First-principles data

Task: estimate the r2SCAN+rVV10 result for the (102) surface plane of AgMg2GaS4 (space group I-42m).
Answer: surface ionization potential 5.88 eV

Task: estimate the r2SCAN with HSE06 band edges result for Li on Zn's site in MgZn3Se4 (space group P-43m) (remark: further charges may be stable).
Answer: (-1/0) thermodynamic transition level above the valence band edge 0.40 eV and (-1/0) thermodynamic transition level below the conduction band edge 2.24 eV

Q: What does HSE06 hybrid DFT give for UFe4C4 (space group I4/m)?
A: The calculated VBM–CBM gap is 0.00 eV.

Task: estimate the r2SCAN+U result for ZnV3O8 (space group Iba2).
Answer: energy above the convex hull 0.0 meV per atom and density ρ 3.89 g/cm^3

Task: estimate the r2SCAN+U+rVV10 result for NiRh2F11 (space group Iba2).
Answer: energy above the convex hull 83 meV per atom and density ρ 4.16 g/cm^3

Task: estimate the r2SCAN+rVV10 result for Th2Al2Se (space group R-3m).
Answer: DOS at the Fermi level (SOC included) 0.40 per eV per atom

Q: What does r2SCAN+rVV10 give for C11H19ClN2Pd (space group P-1)?
A: The energy above the convex hull is 135 meV per atom, the cohesive energy is 4.40 eV atom⁻¹ and the density ρ is 1.80 g/cm^3.

Task: estimate the r2SCANh result for ZnGaAlSiAs4 (space group I-4).
Answer: cell volume per atom 22.0 Å^3/atom

Task: estimate the r2SCAN+rVV10 result for CsLaS2 (space group R-3m).
Answer: ratio of bulk modulus to shear modulus 1.84, v_l 4.08 km s⁻¹, transverse wave speed c_T 2.29 km s⁻¹, mean sound velocity v_m 2.55 km s⁻¹, Debye temperature θ_D 239 K and κ_min 0.48 W/(m K)

Task: estimate the r2SCAN + SOC result for mobile electrons in Nb2Co2GaSb (space group I-42d) (remark: The undoped crystal's own electrons and holes change the coefficient by 10 μV/K or more up to 10¹⁹ per cm³ at 900 K, and the second set's often at heavier doping and lower temperature too. Those values hang on the gap, and on giving electrons and holes the same relaxation time. HSE06 gives these bands a gap of 1.22 eV).
Answer: S (900 K, doping 1e+18 cm⁻³) -400 μV K⁻¹, S (900 K, doping 1e+19 cm⁻³) -568 μV K⁻¹, S (900 K, doping 1e+20 cm⁻³) -382 μV K⁻¹ and S (900 K, doping 1e+21 cm⁻³) -200 μV K⁻¹

Task: estimate the r2SCAN meta-GGA result for the (11-20) surface of rhombohedral LaAlO3 (space group R-3c) (ending in 2 O over O, from the bulk band edges).
Answer: CBM depth below vacuum 2.38 eV

Task: estimate the r2SCAN with HSE06 band edges result for the V_{Ca} defect in Ca5Si2N6 (space group C2/m) (4h site at (0, 0.24, 0.5)).
Answer: zero-phonon line energy E_ZPL for capture of an electron by the defect with charge -1 2.83 eV, reorganisation energy λ for electron capture by a centre of charge -1 0.70 eV, average phonon energy ⟨ħω⟩ for electron trapping at a defect of charge -1 65 meV, Huang–Rhys factor (lower bound) for electron capture in the -1 charge state 10.7, classical nonradiative multiphonon (NMP) barrier for electron capture in charge state -1 1.63 eV and emission peak energy for radiative electron capture in charge state -1 2.13 eV

Task: estimate the r2SCAN meta-GGA result for ZnV4S8 (space group F-43m).
Answer: E_f -1.14 eV atom⁻¹

Task: estimate the r2SCAN+rVV10 result for PtCr2Te6 (space group P-31m).
Answer: resistivity–mean free path product along the worst axis 55.1 ×10⁻¹⁶ Ω m²

Task: estimate the r2SCAN meta-GGA result for Sm2(CN2)3 (space group C2/m).
Answer: average on-site force constant of Sm 195 N/m, average on-site force constant of C 881 N/m and average on-site force constant of N 503 N/m

Task: estimate the HSE06 hybrid DFT result for HgCoF6 (space group Fm-3m).
Answer: maximum local moment m_max 3.49 μ_B, J_s 0.00 T and energy of the lowest non-ferromagnetic order relative to the ferromagnetic state -27 meV per magnetic atom

Task: estimate the HSE06 hybrid DFT result for Tl2PdBr3Cl (space group Amm2).
Answer: calculated smallest direct gap 2.18 eV, calculated E_g^SOC 1.48 eV and calculated E_g^dir (with SOC) 2.10 eV

Task: estimate the Meep, on PBEsol with the gap of HSE06 result for ZnZr4N6 (space group C2/m) (gap: HSE06, wavelength: 248, period: 100, width: 30, height: 150).
Answer: WGP ER (λ = 248 nm) 45.5 dB and WGP transmittance at 248 nm 37 %

Task: estimate the AM05 result for Ti3Cr5 (space group Im-3m) (on the lattice of V3Cr5).
Answer: calculated VBM–CBM gap 0.00 eV

Task: estimate the r2SCAN+U result for CoTi(PO4)2 (space group P-1).
Answer: average on-site force constant of Co 160 N/m, average on-site force constant of Ti 401 N/m, average on-site force constant of P 982 N/m and average on-site force constant of O 349 N/m

Task: estimate the r2SCAN meta-GGA result for L21 Co2TaAl.
Answer: Re(ε) at 633 nm 22

Task: estimate the HISS+SOC result for Sr2AlO3H (space group I4mm) (+1.5% (110) biaxial strain).
Answer: calculated direct gap E_g,dir 6.585 eV

Task: estimate the r2SCAN meta-GGA result for HfTi2Ni4Sb4 (space group I-42m).
Answer: Raman shift Δν̃ of the most intense peak 230 cm⁻¹, percent area of the most intense Raman band 24, differential Raman cross section per unit volume of the strongest line 2200 ×10⁻⁹ per cm per sr, total Raman scattering efficiency S 9000 ×10⁻⁹ per cm per sr and orientationally averaged clamped-ion permittivity 19.26

Task: estimate the GW (G0W0 from PBE) result for B1 NaCl ((110) in-plane biaxial strain of +2.25%, no out-of-plane cell relaxation).
Answer: calculated direct gap E_g,dir 7.821 eV
In experiments on unstrained NaCl (Fm-3m), the band gap is 8.7 eV (single crystal, direct).

Q: What does HSE06 hybrid DFT give for Ba3SrC8 (space group C2) (shear strain of +3.6% between the [100] and [010] directions)?
A: The calculated VBM–CBM gap is 3.44 eV.

Task: estimate the HISS result for AgZn2Ga (space group R3m).
Answer: calculated VBM–CBM gap 0.00 eV

Task: estimate the MACE-MPA-0 (machine-learned potential) result for the (110) surface plane of LaSc2Al3 (space group P4/mmm) (t_film = 4.9 Å).
Answer: specific surface energy 0.98 J/m2

Q: What does r2SCAN meta-GGA give for MgAu2Al (space group P63/mmc)?
A: The unscreened intraband plasma energy is 6.60 eV, the unscreened plasma energy (minimum over polarisation directions) is 5.19 eV, the lowest volume plasmon energy E_p is 12.27 eV, the quasi-static Q_LSPR (−ε_1/ε_2) at 633 nm is 0.14, the solar absorptivity of the opaque material is 33 % and the daylight transmission at 10 nm thickness is 19 %.

Task: estimate the r2SCAN meta-GGA result for Y3Bi5O12 (space group I-43m).
Answer: Y root mean square displacement (1D RMSD) at 298 K 0.083 angstrom, Bi root mean square displacement (1D RMSD) at 298 K 0.078 angstrom and O root mean square displacement (1D RMSD) at 298 K 0.099 angstrom

Task: estimate the r2SCAN meta-GGA result for TiFeRuIr (space group F-43m).
Answer: absorptive part of the interband relative permittivity at 3 eV 32 and absorptive part of the interband relative permittivity at 5 eV 10

Task: estimate the r2SCAN meta-GGA result for Li2Pt (space group P6/mmm).
Answer: unscreened intraband plasma energy 5.97 eV, unscreened plasma energy (minimum over polarisation directions) 3.94 eV, lowest volume plasmon energy E_p 7.78 eV, threshold photon energy ħω_ib for interband absorption 0.70 eV and solar absorptivity of the opaque material 43 %

Task: estimate the r2SCAN+rVV10 result for ZrNCl (space group R-3m) (at a temperature of 600 K).
Answer: a-axis phonon thermal conductivity κ_ph 9.6 W/(m K), phonon thermal conductivity along b 9.6 W/(m K) and LTC along the c-axis 0.99 W/(m K)